With DFT-r2SCAN, we obtain for Bi3TiNbO9 (space group P21) a density of states effective mass for electrons of 2.5 m₀, a conduction band effective density of states Nc at 300 K of 1e+20 per cm³, an energy separation to the next conduction band of 0.01 eV, a hole mass of 3.5 m₀, a hole density-of-states effective mass of 5.7 m₀ and a VB effective density of states at 300 K of 3.4e+20 per cm³.
With r2SCAN+U, we obtain for CsKPuF₆ (space group P3̄1c, no. 163) a closest Pu–F contact distance of 2.16 angstrom, a closest K–F contact distance of 2.66 angstrom and a closest Cs–F contact distance of 3.03 angstrom.
With DFT-HSE06, we obtain for Lu₃AlO₆ (space group R3̄, no. 148) a computed band gap of 6.1 eV.
Calculations on CdHfF6 (space group Fm-3m) with DFT-r2SCAN yield a total (electronic + ionic) dielectric constant of 6.
Calculations on the P6₃/mmc molybdenum disulfide (0001)/P4₂/nmc hafnium oxide (101) heterojunction with r2SCAN+rVV10 with HSE06 band edges yield a valence-band offset (film minus the substrate) of 2.71 eV and a conduction-band offset (film minus the substrate) of -2.15 eV. As measured, the interface of HfO2 with MoS2 has a conduction band offset of 1.52 eV (HfO2's edge is the higher, monolayer MoS2).
Calculations on Ba₂Pd₄AgGe₃ (space group P4̄m2, no. 115) with DFT-r2SCAN yield a Fermi-level density of states of 0.50 per eV per atom.
Calculations on CB electrons in SrSiTeO₆ (space group P312, no. 149) with HSE06+SOC yield a maximum S²σ/τ at 300 K of 3.1 ×10¹⁰ W/(m K² s), a maximum S²σ/τ at 600 K of 8.4 ×10¹⁰ W/(m K² s) and a maximum S²σ/τ at 900 K of 15 ×10¹⁰ W/(m K² s).
With r2SCAN+rVV10, we obtain for amorphous Si72H22N6 at 1.981 g/cm³ (remark: a learned potential made the glass) a Young's modulus (Y) of 70.166 GPa, a mean coordination number of 3.900, a mean bond distance of 2.288 angstrom, a formation energy per atom of 0.120 eV per atom and a pressure P of -0.012 GPa.
Calculations on Na5TbMo4O16 (space group I41/a) with r2SCAN shifted to the HSE06 gap yield a real part of the refractive index at 589 nm with the electric field perpendicular to c of 1.94 and a refractive index for 589 nm light polarised parallel to the c-axis of 1.95.
Calculations on Sn₃SbTe₂ (space group I4mm, no. 107) with r2SCAN+rVV10 yield a bulk elastic modulus of 42 GPa.
Calculations on a neutral Sb monovacancy in Ti₇Nb₃Ga₃Sb₃ (space group P6̄2m, no. 189) (32-atom simulation cell) with OFR2 (remark: doubtful: the average over energy may be far from the value at the Fermi level itself, and can even change the other way) yield a density of states N(E) averaged over approximately EF ± 0.4 eV of 0.905 states/eV per atom.
Calculations on Ca2MnZrO6 (space group P21/c) (at 300 K) with r2SCAN+U yield a lattice thermal conductivity of 6.1 W/(m·K), an isotopically pure lattice thermal conductivity of 6.2 W/(m·K), a phonon thermal conductivity κph in grains of size 100 nm of 4.4 W/(m·K), a lattice component of thermal diffusivity of 2.2 mm²/s, a volumetric specific heat at constant volume of 2.78 MJ/(m³ K) and an anharmonic linewidth/frequency (heat-capacity-weighted, %) of 1.8.
With DFT-r2SCAN, we obtain for Zr4RuZn3 (space group P4/mmm) a bulk elastic modulus of 130 GPa.
Calculations on Au₂ZnSiTe₄ (space group I4̄2m, no. 121) with DFT-PBEsol yield a cell volume per atom of 29 Å^3/atom.
With DFT-r2SCAN, we obtain for La₃Cu₂In₇ (space group R3̄m, no. 166) a mean atoms-in-molecules (AIM) charge on La of 1.25 e, a mean atoms-in-molecules (AIM) charge on Cu of -0.43 e and a mean atoms-in-molecules (AIM) charge on In of -0.41 e.
Calculations on MgHf₂Ir₃ (space group P4/mmm, no. 123) with DFT-r2SCAN yield a closest Hf–Ir contact distance of 2.73 angstrom and a closest Mg–Ir contact distance of 2.78 angstrom.
With DFT-r2SCAN, we obtain for La₂Pd₃Zn₄Al (space group P4̄m2, no. 115) an interband ε2 at 0.5 eV of 101, an interband ε2 at 0.75 eV of 56, an interband ε2 at 1 eV of 38, an interband ε2 at 1.25 eV of 32, an interband ε2 at 1.5 eV of 19 and an interband ε2 at 2 eV of 12.
Calculations on SrSiN₂ (space group Pna2₁, no. 33) with r2SCAN shifted to the HSE06 gap yield a direct absorption onset at α = 1 μm⁻¹ of 4.63 eV, a computed blueshift of the absorption onset from the bandgap of 0.30 eV, a direct absorption onset at α = 10 μm⁻¹ of 4.88 eV, a direct contribution to the absorption coefficient at 589 nm of 0.00 per μm and a photovoltaic efficiency limit of a 0.5 μm film from direct optical transitions of 0.0 %.
Calculations on NaAg₃ZrTe₄ (space group P4̄3m, no. 215) with r2SCAN+SOC yield an energy separation between the VBM and the split-off band of 0.28 eV, a spin splitting of the valence band of 2 meV, a conduction band spin-splitting energy of 0.00 meV and a spin-splitting coefficient αCB of 0.06 eV Å.
Calculations on Mg2BC (space group R3m) (spin-orbit: if heavy) with linear response in r2SCAN yield an electron-phonon coupling parameter λel-ph of 0.56.
Calculations on orthorhombic magnesium germanium nitride with DFT-PBEsol yield an average high-frequency dielectric constant of 5.056 and a n∞ (orientational average) of 2.249.
With r2SCAN with HSE06 band edges, we obtain for a N monovacancy in Li₂Mg₂P₃O₉N (space group P2₁3, no. 198) a transition level (3+/+) above Ev of 2.40 eV, a transition level (3+/+) below Ec of 5.06 eV, a donor level (+/0) above Ev of 4.55 eV, a donor level (+/0) below Ec of 2.90 eV, an acceptor level (0/-) above Ev of 4.80 eV and an acceptor level (0/-) below Ec of 2.66 eV.
With DFT-r2SCAN, we obtain for the Nb₃W₄(0001) surface (space group R3̄m, no. 166) (d_slab = 12.9 Å) an E_surf of 3.1 J/m2.
With DFT-r2SCAN, we obtain for Ba₆RhAu₂ (space group P2₁/c, no. 14) a principal component of the electric field gradient at the rhodium site of -2.31 ×10²¹ V/m² and an electric field gradient asymmetry η at the rhodium nucleus of 0.65.